First-principles data

Formula & Symmetry & Case & Method & Remark & Result \\
\hline
YbAgF$_4$ & I4/mcm & - & r²SCAN & - & magnetization M 0.00 μ_B/atom \\
Na3CoF6 & P21/c & - & r²SCAN+U & - & magnetization M 0.00 μ_B/atom \\
HfAu$_2$Zn$_3$ & P6/mmm & - & r²SCAN & - & N(E$_F$) with SOC 0.32 per eV per atom \\
ZnGa$_4$Al$_{15}$ & P4/mmm & - & r²SCAN & - & volume-normalised absorption cross-section of a small spherical particle in water over 400–700 nm 2.4 μm²/μm³; volume-normalised absorption cross-section of a small spherical particle in water over 700–1350 nm 1.0 μm²/μm³ \\
SmTlSe$_2$ & R-3m & - & SevenNet-l3i5 (machine-learned potential) & - & lowest zone-center optical phonon frequency (negative if imaginary) 37.63 cm-1 \\
YSc$_3$P$_4$ & Cmmm & - & r²SCAN & - & elastic stiffness C44 55.0 GPa; elastic stiffness C55 91.1 GPa; elastic stiffness C66 55.2 GPa \\
BaV$_2$F$_8$ & C2/m & - & r²SCAN + spin-orbit coupling & - & m$_{orb}$(V) for M ∥ b -0.044 μB \\
Ta$_4$CoNi(110) slab & I422 & slab: large & r²SCAN & - & r²SCAN adsorption energy of O -2.84 eV \\
lithium calcium orthosilicate & I-42m & - & r²SCAN & - & phonon cutoff frequency 1003 cm-1; maximum longitudinal phonon frequency at the Gamma point 1003 cm-1; phonon band centre 447 cm-1; Θ$_D$ from the first moment of the phonon DOS 858 K; largest phonon DOS gap 198 cm-1; zero-point energy (ZPE) 83.2 meV per atom \\
dolomite-type BaSn(BO$_3$)$_2$ & - & p-type carriers & HSE06 + spin-orbit coupling & The holes are so heavy that they may hop rather than move in bands, which the calculation assumes & Seebeck coefficient at 900 K and a carrier concentration of 1e+18 cm⁻³ 867 μV/K; Seebeck coefficient at 900 K and a carrier concentration of 1e+19 cm⁻³ 668 μV/K; Seebeck coefficient at 900 K and a carrier concentration of 1e+20 cm⁻³ 470 μV/K; Seebeck coefficient at 900 K and a carrier concentration of 1e+21 cm⁻³ 270 μV/K \\
PdAu2Ga8 & C2/m & - & r²SCAN & - & volume-normalised absorption cross-section of a small spherical particle in water over 400–700 nm 9.7 μm²/μm³; volume-normalised absorption cross-section of a small spherical particle in water over 700–1350 nm 2.2 μm²/μm³ \\
Ta2Nb4C3P3 & C2/c & - & r²SCAN & - & Ta 5d PDOS per atom integrated over occupied states 3.9; Nb 4d PDOS per atom integrated over occupied states 4.1; barycentre of the filled part of the Nb 4d band referenced to the Fermi energy -4.00 eV; C 2p PDOS per atom integrated over occupied states 3.2; barycentre of the filled part of the C 2p band referenced to the Fermi energy -4.97 eV; P 3p PDOS per atom integrated over occupied states 3.6 \\
D022-MgAl$_3$ & - & - & r²SCAN & - & electric field gradient (EFG) V$_{zz}$ at magnesium nuclei -0.22 ×10²¹ V/m²; η$_Q$(Mg) 0.00; modulus of the magnesium nuclear quadrupole coupling e²Qq/h 1.07 MHz; highest Mg NQR frequency 0.320 MHz \\
C$_8$H$_{10}$N$_6$O$_2$ & P2$_1$/c & - & r²SCAN+rVV10 & - & hull distance 321 meV per atom; cohesive energy 4.67 eV/atom; crystallographic density D$_x$ 1.58 g/cm3 \\
BaZnCr$_2$O$_8$ & R-3 & - & r²SCAN & - & specific heat at constant volume at 298 K 0.507 kJ/(kg K) \\
Sn3Ge2Si & P3m1 & +1.5% biaxial strain in the (0001) plane, other dimensions held & r²SCAN & - & nearest-neighbor distance averaged over all atoms 2.619 angstrom; minimum first-shell distance around Ge 2.414 angstrom; longest Ge bond length in the first coordination shell 2.681 angstrom \\